Computed values

According to PBEsol+DMFT, VWCr₂ (space group Fm-3m) has an electronic specific heat coefficient of 6.500 mJ/(mol K²).

At the PBEsol+DMFT level, V₃S₂Se₄ (space group P3m1) (lattice fixed to that of Mo₃S₂Se₄) shows an electronic specific heat coefficient of 42.030 mJ/(mol K²).